DFT results

When rhombohedral RhAl3S6 (#148) is calculated with MVS, the calculated band gap is 1.26 eV.
We ran r²SCAN on skutterudite Co2Ge3S3 (R-3) and found that its electron polaron coupling constant α is 0.434, its electron polaron binding energy E_p is 14 meV, its electron effective mass including polaronic renormalisation is 1.5 m_e, its Fröhlich α (holes) is 0.194, its E_b (hole polaron) is 6.4 meV and its hole polaron effective mass is 0.28 m_e.
We ran BEEF-vdW on trigonal Nb4W2Ta3 (#164) and found that its formation energy is -0.01 eV/atom.
When V2RuB2 (P4/mbm) is calculated with r2SCAN + SOC, the m_L(V) with spins along the c direction is 0.003 Bohr magnetons and the orbital moment per V atom (M ∥ a) is 0.001 Bohr magnetons.
When monoclinic Sc3Cu8 (#12) is calculated with r²SCAN, the mean Bader atomic volume of scandium is 10.3 Å3 and the mean Bader atomic volume of copper is 15.5 Å3.
We ran r2SCAN+rVV10 on orthorhombic CsKPtP2 (#63) and found that its number of electrons in occupied 5p states per Cs atom is 6.0, its mean energy of the filled cesium 5p states measured from the valence band edge is -9.87 eV, its number of electrons in occupied 3p states per K atom is 6.0, its mean energy of the filled potassium 3p states measured from the valence band edge is -15.03 eV, its number of electrons in occupied 5d states per Pt atom is 9.0 and its mean energy of the filled platinum 5d states measured from the valence band edge is -3.00 eV.
We ran r2SCAN + SOC on electrons in the conduction band of tetragonal Ag2GaAlTe4 (#82) and found that its Seebeck coefficient S at T = 300 K and doping concentration 1e+18 cm⁻³ is -230 μV K⁻¹, its Seebeck coefficient S at T = 300 K and doping concentration 1e+19 cm⁻³ is -100 μV K⁻¹ and its Seebeck coefficient S at T = 300 K and doping concentration 1e+20 cm⁻³ is -66 μV K⁻¹.
We ran PET-OMat-S (machine-learned potential) on monoclinic TaCu5 (#12) and found that its formation energy is 0.11 eV/atom.
When La5Ge3S (P63/mcm) is calculated with r²SCAN, the zz component of the Ge electric-field-gradient tensor in its principal axis system is 7.11 ×10²¹ V/m², the EFG asymmetry parameter η at the Ge site is 0.06, the modulus of the germanium nuclear quadrupole coupling e²Qq/h is 33.7 MHz, the position of the highest-frequency peak in the germanium NQR spectrum is 5.62 MHz, the zz component of the S electric-field-gradient tensor in its principal axis system is -0.45 ×10²¹ V/m² and the EFG asymmetry parameter η at the S site is 0.00.
We ran vdW-DF3-opt1 on hexagonal RbInAsH (#186) and found that its compression modulus is 30 GPa.
When a TiN(100) contact to TiS3 monolayer is calculated with r2SCAN+rVV10, the rigid work of separation is 1.06 J m⁻², the sheet-to-surface distance is 2.82 angstrom, the contact work function is 2.89 eV and the vacuum level shift on adding the 2D layer is 1.96 eV.
We ran r2SCAN+rVV10, for the best-conducting or the mean polarisation on tetragonal Te5Se (#139) and found that its energy of the lowest-lying plasmon mode for the most conducting or the mean polarization is 5.58 eV.
We ran r2SCAN+rVV10 on Ac3N3Br (R-3) and found that its J_s is 0.010 T and its spin polarization P at the Fermi energy is -6 %.
We ran r²SCAN on NiAs-type chromium monotelluride (#194) and found that its C11 is 90.7 GPa, its C12 is 59.9 GPa, its C13 is 47.3 GPa, its C33 is 98.3 GPa and its C44 is 23.0 GPa.
When tetragonal La2ZnO2 (#139) is calculated with r²SCAN, the unscreened Drude plasma frequency ħω_p is 3.44 eV, the lowest of the three principal unscreened plasma energies is 1.61 eV, the lowest plasmon excitation energy is 2.65 eV, the width Δ(ħω) of the transparency band above the plasmon is 0.00 eV, the fraction of incident sunlight absorbed by an opaque specimen is 60 % and the visible transmittance T_vis at a film thickness of 10 nm is 71 %.
We ran PET-MAD-S 1.6 (machine-learned potential) on tetragonal aluminum niobate (AlNbO4) (#109) and found that its mean atomic volume is 10.3 A^3/atom.